Calculated properties

According to r2SCAN meta-GGA, AgZnIn3 (#11) has a 450 nm reflectance of 84 %, a 550 nm reflectance of 84 %, a 633 nm reflectance of 85 % and a 650 nm reflectance of 85 %.
According to r2SCAN+rVV10, Eu3GaP3 (#64) has a 450 nm reflectance of 31 %, a 550 nm reflectance of 30 %, a 633 nm reflectance of 29 % and a 650 nm reflectance of 28 %.
At the r2SCAN meta-GGA level, Y3AgZn8 (#160) shows a 450 nm reflectance of 58 %, a 550 nm reflectance of 60 %, a 633 nm reflectance of 65 % and a 650 nm reflectance of 65 %.
According to r2SCAN meta-GGA, Ta3V2B6 (#65) has a 450 nm reflectance of 47 %, a 550 nm reflectance of 50 %, a 633 nm reflectance of 55 % and a 650 nm reflectance of 55 %.
At the r2SCAN meta-GGA level, TaRh3Ga2 (P4/mmm) shows a 450 nm reflectance of 49 %, a 550 nm reflectance of 57 %, a 633 nm reflectance of 56 % and a 650 nm reflectance of 55 %.
According to r2SCAN meta-GGA, AgGaAl (#156) has a 450 nm reflectance of 79 %, a 550 nm reflectance of 76 %, a 633 nm reflectance of 78 % and a 650 nm reflectance of 78 %.
According to r2SCAN meta-GGA, ScAuIn2 (#123) has a 450 nm reflectance of 56 %, a 550 nm reflectance of 63 %, a 633 nm reflectance of 62 % and a 650 nm reflectance of 62 %.
According to r2SCAN meta-GGA, MoPd3Pt4 (#139) has a 450 nm reflectance of 67 %, a 550 nm reflectance of 68 %, a 633 nm reflectance of 72 % and a 650 nm reflectance of 73 %.